| compound | space group | system | functional | remark | result |
|---|---|---|---|---|---|
| C13H13ClO5 | C2 | - | r2SCAN+rVV10 shifted to the HSE06 gap | - | long-wavelength refractive index 1.78; electronic part of the relative permittivity (ε_el) 3.16; index of refraction at 589 nm 1.84; double refraction at long wavelengths 0.391; optical anisotropy Δn (589 nm) 0.473; Abbe coefficient 15 |
| Cu2CdSnS2Te2 | Fmm2 | - | PET-OMat-S (machine-learned potential) | - | ΔH_f -0.29 eV/atom |
| LiBaCrF6 | P21/c | - | r2SCAN+U | - | effective mass of holes in a direction inclined at 4° to [101] 24 mₑ |
| Cs3W2NCl10 | I4/mmm | - | r2SCAN+U+rVV10 | - | ΔH_f -1.51 eV/atom |
| CsLiS | P-6m2 | - | HSE | - | calculated band-gap energy 3.47 eV |
| SrBi2SnS6 | R3 | at 300 K | r2SCAN+rVV10 | - | median free path of the heat carriers 19 nm; median group velocity of heat-carrying phonons 1.7 km s⁻¹; median relaxation time of heat-carrying phonons 10 ps |
| Cs2CaSnCl6 | Fm-3m | - | HSE | - | calculated band-gap energy 4.46 eV |
| NaCrSi2O6 | C2/c | (11-1) surface, ending in NaO over SiO, from the bulk band edges | HSE | - | surface ionization potential 7.71 eV |
| Ac3Be2CrO8 | P-3m1 | - | r2SCAN+U | - | valence-band separation E_v1 − E_v2 within the VBM spin channel 0.01 eV |
| YbAg3Cl6 | P-1 | - | r2SCAN+rVV10 | - | calculated band-gap energy 0.13 eV |
| Sr6ScGa(BO3)6 | R-3 | at T = 600 K | r²SCAN | - | cubic anharmonic force as a percentage of the harmonic force at classical thermal displacements 19; percentage of the inverse lifetime of heat-carrying phonons due to four-phonon collisions 12; coherence contribution to lattice thermal conductivity in percent 35 |
| Ti(SeO3)2 | P21/c | niobium-for-titanium substitution | HSE | further charges may be stable | (+/0) donor level above the valence band 3.40 eV; (+/0) donor level below the conduction band 0.63 eV |
| N substituting for As or P at the In0.5Ga0.5As/InP(001) interface | - | 1.43 x 10^14 cm^-2 | HSE | - | dopant energy at the interface relative to that in bulk InP -0.01 eV; dopant energy at the interface relative to that in bulk In0.5Ga0.5As -0.09 eV; partitioning energy (bulk In0.5Ga0.5As minus bulk InP) 0.08 eV; shift of the VBO and CBO (In0.5Ga0.5As − InP) -0.01 eV |
| MgBeSi2P4 | I-4 | Si on Be's site, in the growth that favours it most | r2SCAN with HSE06 band edges | further charges may be stable | defect formation energy ΔH_D,q (q = +2, E_F = E_V) -1.79 eV; defect formation energy ΔH_D,q (q = +1, E_F = E_V) -0.42 eV; defect formation energy ΔH_D,q (q = 0, E_F = E_V) 1.42 eV |
| Mg3Si2O5(OH)4 | P31m | - | r2SCAN+rVV10 and r2SCAN | - | peak electromechanical coupling k² of the shear thickness mode 3.8 %; largest effective transverse piezoelectric coefficient of a clamped film 0.26 C/m2; maximum harvesting FOM (e_31,f)²/(ε_0ε_r) 1.3 GPa |
| Bi2Ge3S6 | C2/m | - | r2SCAN+SOC | The undoped crystal's own electrons and holes change the coefficient by 10 μV/K or more up to 10¹⁸ per cm³ at 300 K, up to 10¹⁹ at 600 K and up to 10²⁰ at 900 K, and the second set's often at heavier doping and lower temperature too. Those values, of which some even have their sign reversed, hang on the gap, and on giving electrons and holes the same relaxation time. r2SCAN usually makes a gap too narrow. HSE06 gives these bands a gap of 0.38 eV | intrinsic S at 300 K -42 μV K⁻¹; intrinsic S at 600 K -58 μV K⁻¹; intrinsic S at 900 K -56 μV K⁻¹ |